1. ordered In1.5Al0.5O3 (R-3, #148): PBEsol, with HSE06's band energies acoustic phonon contribution to electron resistivity (to the nearest 5%) 0.00 %, electron momentum scattering time 59 fs, electron mobility μe along the most favorable axis, from full electron–phonon matrix elements 400 cm² V⁻¹ s⁻¹, thermopower magnitude at an electron density of 10¹⁸ cm⁻³ from the same model 270 uV/K, m*_DOS (electrons, HSE06 bands) 0.26 m_0, acoustic-phonon contribution to the hole resistivity, to the nearest 5% 5 %